At the r2SCAN level, Mg<sub>6</sub>Pb<sub>2</sub>Ge (magnesium lead germanide) (space group Immm, no. 71) shows a hole mass (along a) of 0.11 m_e, a hole mass (along b) of 0.34 m_e and a hole mass (along c) of 2.0 m_e. According to r2SCAN, the Cr-Pd-Pt compound CrPd<sub>2</sub>Pt<sub>5</sub> (space group I4/mmm, no. 139) has a nearest neighbours (Cr–Pt) of 2.73 Å, a nearest neighbours (Pt–Pt) of 2.73 Å and a nearest neighbours (Pd–Pd) of 2.77 Å. At the r2SCAN level, the V-Fe-Zn compound V<sub>3</sub>Fe<sub>4</sub>Zn (space group R-3m, no. 166) shows a formation energy of -0.04 eV/atom. At the r2SCAN+rVV10 level, Cl<sub>3</sub>F<sub>2</sub>Na<sub>2</sub>Rb<sub>3</sub> (space group I4/mmm, no. 139) shows an energy above hull of 84 meV/atom, a cohesive energy of 3.52 eV/atom and a density of 2.90 g/cm³. At the r2SCAN level, the V-Mo compound V<sub>5</sub>Mo<sub>3</sub> (space group P4/mmm, no. 123) shows a width of hyperbolic range of 0.00 eV and a mean interband ε2 from 800 to 2500 nm of 42. At the PBEsol level, CCuNb<sub>2</sub>S<sub>2</sub> (space group P3m1, no. 156) shows a lowest optical phonon at the zone centre (negative if imaginary) of 98.99 cm⁻¹. According to r2SCAN+DMFT at 600 K with a fixed double counting, paramagnetic, the Co-Pd-Be compound CoPdBe (space group I4mm, no. 107) (double counting: fixed, bands: r2scan, kelvin: 600) has a paramagnet's gap by DMFT of 0.0 eV and a paramagnet's largest lasting local moment along one axis by DMFT of 0.80 μB. At the r2SCAN+U level, Sr<sub>2</sub>NiRhO<sub>6</sub> (strontium nickel rhodium oxide) (space group Fm-3m, no. 225) shows a quadrupole coupling size (Ni) of 0.311 MHz, a highest NQR line (Ni) of 0.156 MHz, a field gradient Vzz (Rh) of 0.76 ×10²¹ V/m², a field gradient's asymmetry (Rh) of 0.00, a field gradient Vzz (O) of 10.8 ×10²¹ V/m² and a field gradient's asymmetry (O) of 0.00. At the r2SCAN level, SrRh3Al2 (space group P6/mmm) shows a formation energy of -0.78 eV/atom. At the HSE06+D3(BJ) level, Al<sub>2</sub>Mg<sub>2</sub>Se<sub>3</sub>Te<sub>2</sub> (space group P-3m1, no. 164) shows a mean electron effective mass of 0.31 m_e. At the r2SCAN level, calcium ferrite-type magnesium aluminium oxide(100) surface (space group Pnma, no. 62) (outermost layer O, subsurface Al) shows an empty surface states below conduction bottom of 1.74 eV and a tensile surface stress averaged over directions of 0.4 N/m. At the r2SCAN level, P<sub>2</sub>S<sub>3</sub>Sc<sub>6</sub>Si (space group C2/m, no. 12) shows a formation energy of -1.79 eV/atom.